Simulation summary

According to optB88-vdW, orthorhombic Ba2BiSb2 (Immm) has a formation energy from the elements of -0.9 eV atom⁻¹.
According to PBEsol+SOC, Vac_Sc^{×} in monoclinic YScAlInN4 (P2/m) (32-atom host supercell) (remark: doubtful: the moment doesn't fit the electron count, so bands are partly filled on this k-mesh) has a net μ_spin per cell of 2.229 μ_B, a maximum site-projected spin moment of 0.203 μ_B and a maximum absolute site-resolved orbital moment m_orb of 0.001 μ_B.